DFT results

With r2SCAN+rVV10 shifted to the HSE06 gap, we obtain for CsCrP2Se2S5 [C2, #5] a refractive index in the long-wavelength limit of 2.32, a clamped-ion dielectric permittivity ε(∞) of 5.40, a real part of the complex refractive index at 589 nm of 2.47, a long-wavelength birefringence of 0.181, a birefringence at 589 nm of 0.246 and a constringence of 10.

Calculations on TiVO4 [C2221, #20] with PBE0 yield a calculated minimum direct energy gap of 3.00 eV, a theoretical density of 4.05 g/cc and a formation energy with respect to competing phases of 29 meV atom⁻¹.